According to r²SCAN, SrMgCu2Ga2 [P-3m1] has a reflectance dip wavelength of 540 nm and a reflectance R(λ_dip) of 47 %.